Simulation summary

| Formula | Space group | Method | Result |
|---|---|---|---|
| tetragonal AgCu2AsTe4 | I-42m, no. 121 | PET-OMAD-S (machine-learned potential) | unit-cell volume 439.6 Å³; number of formula units Z 2 |
| orthorhombic Co3Al2Ge2 | Immm, no. 71 | HSE06 | unit cell volume 174.8 Å³; number of formula units Z 2 |
| trigonal Cd6SSe5 | P31m, no. 157 | SevenNet-0+D3(BJ) (machine-learned potential) | conventional cell volume 337.9 Å³; number of atoms in the cell 12 |
| perovskite YVO3 | Pnma, no. 62 | r²SCANh | cell volume 223.6 Å³; number of formula units Z 4; volume per atom 11.18 Å³ |